Mg2RhZn6 (#136)
functional: r²SCAN
plasma frequency: 5.91 eV
Fermi velocity vF (rms): 8.81 ×10⁵ m/s
product of resistivity and mean free path: 13.0 ×10⁻¹⁶ Ω m²
lowest Drude plasma frequency: 5.62 eV
Drude plasma energy (maximum over directions): 6.45 eV
resistivity–mean free path product along the best axis: 11.3 ×10⁻¹⁶ Ω m²

VCr2Ni9 (#123)
functional: r²SCAN
plasma frequency: 3.02 eV
Fermi velocity vF (rms): 2.52 ×10⁵ m/s
product of resistivity and mean free path: 16.7 ×10⁻¹⁶ Ω m²
lowest Drude plasma frequency: 2.13 eV
Drude plasma energy (maximum over directions): 3.38 eV
resistivity–mean free path product along the best axis: 13.5 ×10⁻¹⁶ Ω m²

YPdSi2 (#62)
functional: r²SCAN
plasma frequency: 3.47 eV
Fermi velocity vF (rms): 5.23 ×10⁵ m/s
product of resistivity and mean free path: 22.6 ×10⁻¹⁶ Ω m²
lowest Drude plasma frequency: 2.96 eV
Drude plasma energy (maximum over directions): 3.95 eV
resistivity–mean free path product along the best axis: 18.3 ×10⁻¹⁶ Ω m²

W3BC (#63)
functional: r²SCAN
plasma frequency: 4.93 eV
Fermi velocity vF (rms): 5.37 ×10⁵ m/s
product of resistivity and mean free path: 11.4 ×10⁻¹⁶ Ω m²
lowest Drude plasma frequency: 4.09 eV
Drude plasma energy (maximum over directions): 6.18 eV
resistivity–mean free path product along the best axis: 7.17 ×10⁻¹⁶ Ω m²

Pt2AlSn (P21/m)
functional: r²SCAN
plasma frequency: 6.30 eV
Fermi velocity vF (rms): 9.38 ×10⁵ m/s
product of resistivity and mean free path: 12.1 ×10⁻¹⁶ Ω m²
lowest Drude plasma frequency: 4.94 eV
Drude plasma energy (maximum over directions): 7.12 eV
resistivity–mean free path product along the best axis: 9.65 ×10⁻¹⁶ Ω m²

Ca4PdAg3 (#25)
functional: r²SCAN
plasma frequency: 4.34 eV
Fermi velocity vF (rms): 6.57 ×10⁵ m/s
product of resistivity and mean free path: 18.1 ×10⁻¹⁶ Ω m²
lowest Drude plasma frequency: 3.56 eV
Drude plasma energy (maximum over directions): 5.30 eV
resistivity–mean free path product along the best axis: 12.6 ×10⁻¹⁶ Ω m²

ZrCrB4 (#55)
functional: r²SCAN
plasma frequency: 2.11 eV
Fermi velocity vF (rms): 2.35 ×10⁵ m/s
product of resistivity and mean free path: 29.6 ×10⁻¹⁶ Ω m²
lowest Drude plasma frequency: 1.88 eV
Drude plasma energy (maximum over directions): 2.25 eV
resistivity–mean free path product along the best axis: 25.4 ×10⁻¹⁶ Ω m²

SrIr3Cu2 (P6/mmm)
functional: r²SCAN
plasma frequency: 3.35 eV
Fermi velocity vF (rms): 3.34 ×10⁵ m/s
product of resistivity and mean free path: 16.1 ×10⁻¹⁶ Ω m²
lowest Drude plasma frequency: 2.06 eV
Drude plasma energy (maximum over directions): 3.84 eV
resistivity–mean free path product along the best axis: 12.5 ×10⁻¹⁶ Ω m²

NaCePu2Se4 (#10)
functional: r²SCAN+rVV10
plasma frequency: 0.86 eV
Fermi velocity vF (rms): 1.30 ×10⁵ m/s
product of resistivity and mean free path: 91.6 ×10⁻¹⁶ Ω m²
lowest Drude plasma frequency: 0.24 eV
Drude plasma energy (maximum over directions): 1.41 eV
resistivity–mean free path product along the best axis: 34.3 ×10⁻¹⁶ Ω m²

LaY2Co (#63)
functional: r²SCAN
plasma frequency: 2.08 eV
Fermi velocity vF (rms): 2.10 ×10⁵ m/s
product of resistivity and mean free path: 26.0 ×10⁻¹⁶ Ω m²
lowest Drude plasma frequency: 1.75 eV
Drude plasma energy (maximum over directions): 2.33 eV
resistivity–mean free path product along the best axis: 21.4 ×10⁻¹⁶ Ω m²

Ca6Mg5Al (#71)
functional: r²SCAN
plasma frequency: 4.39 eV
Fermi velocity vF (rms): 5.77 ×10⁵ m/s
product of resistivity and mean free path: 15.7 ×10⁻¹⁶ Ω m²
lowest Drude plasma frequency: 4.15 eV
Drude plasma energy (maximum over directions): 4.51 eV
resistivity–mean free path product along the best axis: 15.3 ×10⁻¹⁶ Ω m²

CoNiP2 (#26)
functional: r²SCAN
plasma frequency: 3.51 eV
Fermi velocity vF (rms): 3.41 ×10⁵ m/s
product of resistivity and mean free path: 15.0 ×10⁻¹⁶ Ω m²
lowest Drude plasma frequency: 3.31 eV
Drude plasma energy (maximum over directions): 3.62 eV
resistivity–mean free path product along the best axis: 13.9 ×10⁻¹⁶ Ω m²